DFT results

DFT-r2SCAN gives Cs2NaIrCl6 [Fm-3m] a static dielectric constant ε_0 of 6.2.
DFT-r2SCAN gives LN-type ZnSnO₃ a static dielectric constant ε_0 of 15.8.
r2SCAN and PBEsol+U gives Mn₂GeSe₄ olivine a static dielectric constant ε_0 of 15.0.
DFT-PBEsol gives Na2In3BrCl4 [C2/m] a static dielectric constant ε_0 of 23.2.
DFT-r2SCAN gives Al₄GeO₈ [C2/m] a static dielectric constant ε_0 of 8.3.
DFT-r2SCAN predicts that Rb₃NbSe₃Te [R3m] has a static dielectric constant ε_0 of 8.2.
DFT-r2SCAN gives B1 CaO a static dielectric constant ε_0 of 14.0. As measured, it has a static permittivity of 11.95 (298 K).
HSE06+D3 gives NaBa₄Sb₃O₁₂ [Im3̄m] a static dielectric constant ε_0 of 21.2. Experimentally, it has a static permittivity of 14.8 (cubic, at 1 MHz).
DFT-PBEsol gives Ba₂AuN [R3m] (remark: doubtful) a static dielectric constant ε_0 of 27.0.
r2SCAN and r2SCAN+rVV10 predicts that Sn2SeS3 [P-1] has a static dielectric constant ε_0 of 13.2.
DFT-HSE06 gives Ti₃TeO₈ [P2/c] a static dielectric constant ε_0 of 76.5.
DFT-r2SCAN gives ordered Cd₀.₅Zn₀.₅O [P4̄m2] a static dielectric constant ε_0 of 11.7.